at 0 K, r2SCAN run on KO6VW [P2_12_12_1] finished: largest clamped Pockels coefficient r = 29.82 pm/V, largest clamped n³r over the permittivity along the field = 6.53 pm/V, clamped n³r in the best direction = 291.8 pm/V